Calculated properties

BeSe (P42/mnm)
functional: PBEsol
remark: doubtful: two programs disagree under PBEsol
mean linear thermal expansion coefficient at 300 K: 6.059 10⁻⁶/K
mean Grüneisen parameter at 300 K: 0.702

CuCNTe (R3m)
functional: r²SCAN
remark: doubtful: two programs disagree under PBEsol
mean linear thermal expansion coefficient at 300 K: 10.73 10⁻⁶/K
thermal expansion coefficient along the c axis at 300 K: -9.467 10⁻⁶/K